| crystal | symmetry | method | remark | conventional cell volume (Z = 2) [Å³] |
|---|---|---|---|---|
| La2MnO4 | I4/mmm | HSE06 | not the ground state | 208.7 |